{"formula": "monoclinic strontium tetrafluoroberyllate (SrBeF4)", "sg": "P21/c, No. 14", "case": "(001) surface, terminated by F over F, Sr and BeF", "xc": "DFT-r2SCAN", "γ_surf [J/m^2]": 0.5}
{"formula": "tetragonal CaGaP", "sg": "P4/nmm, No. 129", "case": "(111) surface", "xc": "DFT-r2SCAN", "γ_surf [J/m^2]": 0.5}
{"formula": "triclinic bismuth octaborate (Bi2B8O15)", "sg": "P-1, No. 2", "case": "(001) surface, terminated by O over BiB2O2", "xc": "DFT-r2SCAN", "γ_surf [J/m^2]": 0.5}
{"formula": "hexagonal Al3RuSc2", "sg": "P63/mmc, No. 194", "case": "(11-20) surface", "xc": "DFT-PBEsol", "γ_surf [J/m^2]": 1.7}
{"formula": "monoclinic Al5CoCu4", "sg": "C2/m, No. 12", "case": "(100) surface, t_film = 15.0 Å", "xc": "WC", "remark": "doubtful: it includes the strain energy of another functional's geometry", "γ_surf [J/m^2]": 1.8}
{"formula": "NaFeS2", "sg": "I-42d", "case": "(110) surface", "xc": "DFT-r2SCAN", "γ_surf [J/m^2]": 0.6}
{"formula": "rhombohedral AsInO3", "sg": "R3m, No. 160", "case": "(11-20) surface", "xc": "DFT-r2SCAN", "γ_surf [J/m^2]": 0.9}
{"formula": "rhombohedral Cu2Sn3", "sg": "R-3c, No. 167", "case": "(0001) surface, t_film = 5.2 Å", "xc": "DFT (LDA)", "γ_surf [J/m^2]": 1.0}